First-principles data

| compound | system | functional | remark | result |
|---|---|---|---|---|
| O<sub>66.67</sub>Ti<sub>33.33</sub> glass | F dopant on an O site, ⟨…⟩ over sites | HSE06 | this method missed its lab check; a learned potential made the glass; only 2 of 6 sites gave a value | vertical level position in the gap measured from E<sub>V</sub>, charge change -1 to 0 2.65 eV; unrelaxed charge transition level, energy below E<sub>CBM</sub>, -1 → 0 in the -1 geometry 1.58 eV |
| amorphous InGaZnO4 | Zn on Ga's site, mean over sites | HSE06 | this method missed its lab check; a learned potential made the glass | vertical level position in the gap measured from E<sub>V</sub>, charge change 0 to -1 2.12 eV; unrelaxed charge transition level, energy below E<sub>CBM</sub>, 0 → -1 in the 0 geometry 0.57 eV |